First-principles data

Calculations on PtPdCaGe₂ (space group P4/nmm, #129) with r2SCAN yield an elastic constant (C11) of 152 GPa, an elastic constant (C12) of 67.1 GPa, an elastic constant (C13) of 109 GPa, an elastic constant (C33) of 147 GPa, an elastic constant (C44) of 37.0 GPa and an elastic constant (C66) of 19.1 GPa.

With r2SCAN, we obtain for SrAgAu (space group C2/m) an elastic constant (C44) of 22.0 GPa, an elastic constant (C55) of 23.6 GPa, an elastic constant (C66) of 19.5 GPa, an elastic constant (C15) of 7.9 GPa, an elastic constant (C25) of 15.8 GPa and an elastic constant (C35) of 1.7 GPa.

Calculations on RhSrBaGe (space group R3m, #160) with r2SCAN+rVV10 yield an elastic constant (C11) of 57.9 GPa, an elastic constant (C12) of 34.3 GPa, an elastic constant (C13) of 6.3 GPa, an elastic constant (C33) of 34.4 GPa, an elastic constant (C44) of 2.3 GPa and an elastic constant (C14) of 1.3 GPa.

Calculations on Au₂AgIrBa₈ (space group P2/m, #10) with r2SCAN yield an elastic constant (C11) of 22.7 GPa, an elastic constant (C12) of 11.4 GPa, an elastic constant (C13) of 17.8 GPa, an elastic constant (C22) of 28.9 GPa and an elastic constant (C23) of 15.7 GPa.